DFT results

* B1 magnesia, at 1.5 GPa: PBEsol conduction-band effective mass 0.35 mₑ
* lithium iodide (Fm-3m, no. 225), uniaxial strain ∥ [001]: +1%: MACE-MPA-0 (machine-learned potential) strain-induced change in total energy 0.182 meV/atom, longitudinal stress in uniaxial tension (+) or compression (−) 0.205 GPa
* plutonium palladium boride (PuPd3B2) (P6/mmm, no. 191): PBE highest magnetic moment on any atom 5.21 μB, saturation magnetisation μ_0M_s 0.78 T, absolute spin polarisation at the Fermi level 46 %, energy change from FM to the most stable non-FM ordering 28 meV per magnetic atom
* lithium orthoplumbate (P-43m, no. 215): HSE06 computed bandgap energy 3.07 eV
* tungsten beryllium boride (W2BeB3) (Pmm2, no. 25): PBEsol density 12.71 g/cc, N(EF) 0.32 per eV per atom
* Ge in Si(001) at −4% strain under Sb at Δμ = −0.08 eV: r2SCAN surface energy γ 0.446 J/m2, clearing chemical potential -0.942 eV, distance in chemical potential to a phase boundary 0.86 eV, E_seg -0.0548 eV
* Ba3ZnCd2 (P-3m1): PBEsol density 5.626 g/cc, average nearest-neighbour interatomic distance 3.535 Å, cell length a 5.804 Å, cell parameter along the c axis 7.104 Å, Cd–neighbour distance averaged over the 8 closest atoms 3.562 Å, Zn–neighbour distance averaged over the 8 closest atoms 3.538 Å
* Ti3Ni7Be2 intermetallic (R-3m, no. 166): r²SCAN highest magnetic moment on any atom 0.65 μB, saturation magnetisation μ_0M_s 0.12 T, absolute spin polarisation at the Fermi level 16 %, energy change from FM to the most stable non-FM ordering 1 meV per magnetic atom
* Cu3BrCl2 (Imm2, no. 44), without spin polarization: r2SCAN+rVV10 mean atomic volume 19.9 Å³ per atom
* gadolinium niobium molybdenum hydride (GdNb3Mo2H4) (P4/mmm, no. 123): r²SCAN density 8.45 g/cc, E_coh 4.70 eV/atom, N(EF) 0.35 per eV per atom
* BiHfSbO6 (P312, no. 149): r²SCAN (remark: without LO-TO splitting) highest-frequency Γ mode without LO–TO splitting 655 cm-1
* potassium copper oxide (KCuO) (I4/mmm, no. 139): PBE magnetic moment per atom 0.00 μB per atom
* Rb2LiAlF6 (R-3m): r2SCAN+rVV10 density 4.02 g/cc, energy above the convex hull of competing phases -34 meV/atom, E_coh 4.75 eV/atom
* LaIr4Sn3As9 (R3): HSE06 computed bandgap energy 0.51 eV
* bulk Janus 2H-MoSSe, (0001) plane strained biaxially by +2%: GFN1-xTB (tight binding) (remark: doubtful: it relaxed to a cell whose proportions differ from the given one's by over 8%) strain-induced change in total energy 7.760 meV/atom, avg. in-plane stress (+ = tension) 3.180 GPa
* Nb2SeS3Br4 (Cm, no. 8), 2D sheet, 1L: r2SCAN+D3(BJ) cleavage energy 0.26 J/m2
* rock-salt zinc(II) oxide (Fm-3m, no. 225): WC E − EWZ 9.72 meV/atom
* K2NaYF6 (P21/c): r²SCAN mean atomic volume 16.3 Å³ per atom
* strontium cadmium antimonide (SrCd2Sb2) (P-3m1, no. 164): r²SCAN density 6.00 g/cc, energy above the convex hull of competing phases -66 meV/atom, E_coh 2.46 eV/atom
* sodium bismuth molybdenum oxide (Na5BiMo4O16) (I4_1/a, no. 88), temperature: 300: r²SCAN maximum directional lattice thermal conductivity at 300 K from the Boltzmann transport equation with r2SCAN 1.14 W m⁻¹ K⁻¹, isotopically pure average lattice thermal conductivity at 300 K (r2SCAN, BTE) 1.09 W m⁻¹ K⁻¹, 4-phonon to total scattering rate ratio for heat-carrying modes (phonon BTE, r2SCAN, 300 K) 10 %, phonon MFP at 50% of cumulative κL at 300 K from the Boltzmann transport equation with r2SCAN 15.0 nm
* CuAu-ordered GaP0.5As0.5, (001) plane strained biaxially by -1%: PET-OMAD-S (machine-learned potential) mean atomic volume 21.1 Å³ per atom
* K2CaSiTe4 (I-42m, no. 121): r2SCAN+rVV10 pressure coefficient of the mean refractive index 56.16 10⁻³ per GPa, maximum M2 (longitudinal acoustic mode) 160.4 10⁻¹⁵ s³/kg, largest Brillouin scattering figure of merit n⁷p²/ρv 1513.7 10⁻⁹ m² s/kg
* NiCN2 (R-3m): r²SCAN highest magnetic moment on any atom 1.50 μB, saturation magnetisation μ_0M_s 0.00 T, energy change from FM to the most stable non-FM ordering -117.4 meV per magnetic atom
* strontium aluminum silicide (SrAlSi3) (I4mm, no. 107): r²SCAN formation energy per atom -0.15 eV/atom
* niobium oxydichloride (C2, no. 5): r2SCAN+rVV10 computed EP at the smallest direct gap 0.00 eV
* UTeO6 (001) (P2_1/c, no. 14): r2SCAN+rVV10 surface semi-local DFT ionization potential (IP) 8.86 eV, depth of the conduction band minimum below the vacuum level in semilocal DFT 6.82 eV
* cesium lead fluoride (Cs3PbF5) (Pm, no. 6): r²SCAN computed bandgap energy 4.48 eV
* molybdenum ditelluride, 2D sheet, bilayer, one layer rotated by 180°, Te directly above Mo: LDA binding energy per unit area between the two layers 0.260 J/m2
* Cs2TeI4 (P4/mmm), gap: HSE06, wavelength: 589, thickness: 500: an independent-particle absorption spectrum (r2SCAN+rVV10, shifted to HSE06's gap) computed energy of the absorption threshold above the fundamental gap 1.29 eV, spread of the absorption onset energy E_onset between polarisations 2.02 eV, absorption coefficient at 589 nm 0.00 per μm, maximum theoretical power conversion efficiency (PCE) of a solar absorber layer 500 nm thick 1.6 %, real refractive index (589 nm) 2.28, birefringence at a wavelength of 589 nm 0.736
* ordered Cs0.5K0.5I (R-3m, no. 166): r2SCAN+rVV10 mean atomic volume 49.3 Å³ per atom
* CdSb2O6 (P63/mcm): PBEsol mean atomic volume 13.2 Å³ per atom
* europium fluorobromide (P4/nmm, no. 129): BEEF-vdW formation energy per atom -3.06 eV/atom